| compound | symmetry | functional | remark | result |
|---|---|---|---|---|
| KLiAgAs | R3m | mBEEF | - | conventional cell volume (hexagonal axes) 303.7 Å³; number of formula units Z 3 |
| gamma′-Cu3Al | - | EAM (force field) | doubtful: it relaxed to a cell whose proportions differ from the given one's by over 8% | cell volume V (Z = 2) 105.6 Å³; volume per atom 13.20 Å³ |
| bct In | - | PW91 | - | unit-cell volume (2 atoms) 54.48 Å³; volume per atom 27.24 Å³ |
| NiPd | P-3m1 | EAM (force field) | - | volume of the conventional unit cell (6 atoms) 78.92 Å³; volume per atom 13.15 Å³ |
| Pb5V3O12Cl | P63/m | r2SCAN+rVV10 | - | unit cell volume (Z = 2) 668.2 Å³; volume per atom 15.91 Å³ |
| Ag2CuTe2S6 | C2/m | DFT (r2SCAN) | - | unit cell volume 472.8 Å³; number of formula units Z 2 |
| 4H-SiC | - | PET-MAD-S 1.6 (machine-learned potential) | - | unit cell volume (8 atoms) 82.86 Å³ |
| HfSnO4 | Cmmm | PW91 | - | cell volume V 154.7 Å³; number of formula units Z 2 |
| Co2InGe2 | P-3m1 | HSEsol | - | cell volume V (5 atoms) 72.18 Å³ |
| HfTa2C3 | P-3m1 | DFT (r2SCAN) | - | volume of the conventional unit cell (6 atoms) 69.12 Å³ |
| AuNiO2 | P-4m2 | PET-OMat-S (machine-learned potential) | - | unit cell volume 103.7 Å³; number of atoms in the cell 8 |
| NbPtGa | F-43m | hybrid DFT (HSE06) | - | volume of the unit cell 217.2 Å³; number of formula units Z 4 |
| Y4InSeS2 | I-4m2 | DFT (PBEsol) | - | cell volume 370.6 Å³; number of formula units Z 2; volume per atom 23.16 Å³ |
| ZrRe4Ge2 | P42/mnm | DFT (r2SCAN) | - | volume of the conventional unit cell (Z = 2) 224.8 Å³; volume per atom 16.06 Å³ |
| Bi2Si2O7 | C2/m | DFT (r2SCAN) | - | unit-cell volume 305.4 Å³; number of formula units Z 2 |
| NaPaRu8P24 | Pm-3 | DFT (r2SCAN) | - | volume of the unit cell 520.5 Å³; number of atoms in the cell 34 |
| LiSc2CSn | P4/mmm | LAK | - | unit cell volume 89.76 Å³; number of formula units Z 1; volume per atom 17.95 Å³ |
| Y4WN4 | P4/nmm | DFT (r2SCAN) | - | volume of the unit cell (18 atoms) 267.1 Å³ |
| Nb7Ru6B8 | P6/m | DFT (r2SCAN) | - | conventional cell volume (Z = 1) 245.5 Å³; volume per atom 11.69 Å³ |
| WMoTe4 | R3m | DFT-LDA | - | volume of the unit cell (hexagonal axes) 438.4 Å³; number of formula units Z 3 |
| Au12Bi3Sb | Fmm2 | DFT (PBEsol) | - | volume of the conventional unit cell 1281 Å³; number of atoms in the cell 64; volume per atom 20.02 Å³ |
| KTaF6 | Fm-3m | hybrid DFT (HSE06) | - | cell volume V (32 atoms) 763.7 Å³ |
| C8H8Cl2CoN4S2 | C2/c | r2SCAN+rVV10 | - | unit cell volume 1246 Å³; number of formula units Z 4 |
| Mo2AlC MAX phase | - | DFT (r2SCAN) | - | unit cell volume 105.7 Å³; number of formula units Z 2; volume per atom 13.21 Å³ |
| RbNa2P | Fm-3m | DFT-LDA | - | unit-cell volume 369.1 Å³; number of atoms in the cell 16; volume per atom 23.07 Å³ |
| PtAl5 | P4/mmm | DFT (r2SCAN) | - | unit cell volume 92.71 Å³; number of formula units Z 1 |
| KCuMn2O6 | Cmcm | r2SCAN+U | - | volume of the conventional unit cell (Z = 4) 548.8 Å³ |
| Al2CO | P-6m2 | PET-OMat-S (machine-learned potential) | - | cell volume (4 atoms) 42.67 Å³; volume per atom 10.67 Å³ |
| K2CdCl4 | C2/m | MS1 | - | cell volume V 401.4 Å³; number of atoms in the cell 14; volume per atom 28.67 Å³ |
| ordered Sr0.5Ca0.5CuSe2 | P4/mmm | DFT (PBE) | - | unit cell volume (8 atoms) 195.4 Å³; volume per atom 24.42 Å³ |
| Heusler Ni2ZrGa | Fm-3m | DFT-LDA | - | cell volume V 213.1 Å³; number of atoms in the cell 16 |
| C28H24N2O4S4 | P-1 | r2SCAN+D3(BJ) | doubtful: the cell isn't fully relaxed | volume of the conventional unit cell (62 atoms) 623.9 Å³ |